Within r2SCAN, a (101) slab of tetragonal GeSi3 (P-4m2, #115) (terminated by 2 Si, with GeSi beneath, from the bulk band edges) is found to have a surface electron affinity (EA) of 4.31 eV. A (100) slab of tetragonal CuInO3SSr2 (P4/nmm, #129) (CuInO3SSr2-terminated, with CuInO3SSr2 beneath, from the bulk band edges) was studied in HSE06, where its surface electron affinity (EA) equals 1.90 eV. Within HSE06, a (100) slab of monoclinic Zn(NO3)2·2H2O (P2_1/c, #14) (O-terminated, with H beneath, from the bulk band edges) is found to have a surface electron affinity (EA) of 3.58 eV. Within HSE06, a (001) slab of orthorhombic magnesium molybdenum nitride (Mg3MoN3) (Cmcm, #63) (Mg3MoN3-terminated, with Mg3MoN3 beneath, from the bulk band edges) is found to have a surface electron affinity (EA) of 3.29 eV. Within HSE06, a (01-12) slab of rhombohedral calcium zirconium oxide (CaZrO3) (R-3, #148) (O-terminated, with O and Ca beneath, from the bulk band edges) is found to have a surface electron affinity (EA) of 0.03 eV. Within r2SCAN, the (100) surface of Cd3ZnS4 (P-43m) (ending in half a plane of Cd over 2 S, from the bulk band edges) is found to have a surface electron affinity (EA) of 4.02 eV. The (11-20) surface of Mg2Cd3SeTe4 (R3m) (4.5 Å film) was studied in TASK, where its surface electron affinity (EA) equals 2.34 eV. Within HSE06, a (101) slab of tetragonal indium aluminum nitride (InAlN2) (I-42d, #122) (terminated by a half layer of N, with In beneath, from the bulk band edges) is found to have a surface electron affinity (EA) of 2.60 eV. Within HSE06, a (010)-cut slab of gallium aluminum nitride (GaAl2N3) (about 14 Å thick ({110} on the underlying cubic axes), with Sc for the outermost Al) is found to have an electron affinity (EA) of 1.63 eV. A (001) slab of tetragonal barium gold sulfide (BaAu2S2) (I4_1/amd, #141) (terminated by a half layer of Au, with BaS2 beneath, from the bulk band edges) was studied in HSE06, where its surface electron affinity (EA) equals 2.62 eV. A (11-20) slab of trigonal CHf2N4 (P-3m1, #164) (3.5 Å film) was studied in PBEsol, where its surface electron affinity (EA) equals 3.30 eV. A (103) slab of orthorhombic barium strontium oxide (Ba2SrO3) (Immm, #71) (O-terminated, with Ba2SrO beneath, from the bulk band edges) was studied in r2SCAN, where its surface electron affinity (EA) equals 0.77 eV.